When AlSiS3 in Cmc21, no. 36 is calculated with the Bethe-Salpeter equation (on r²SCAN's bands), the S_1 exciton binding energy (BSE) is 0.323 eV, the energy of the first bright exciton relative to the lowest singlet exciton is 167 meV, the energy of the first non-dark singlet exciton relative to the lowest singlet is 140 meV, the total oscillator strength of the first bright excitonic transition is 0.31 per nm³, the oscillator strength of the first bright exciton along its strongest polarization direction is 0.9 per nm³ and the ΔE_ST is 103.7 meV.

When hexagonal Sm(OH)3 is calculated with the Bethe-Salpeter equation (on r²SCAN's bands), the S_1 exciton binding energy (BSE) is 0.656 eV, the oscillator strength of the first bright exciton along its strongest polarization direction is 3.7 per nm³, the total oscillator strength of the first bright excitonic transition is 1.22 per nm³, the energy of the first non-dark singlet exciton relative to the lowest singlet is 0.000 meV and the energy of the first bright exciton relative to the lowest singlet exciton is 0.000 meV.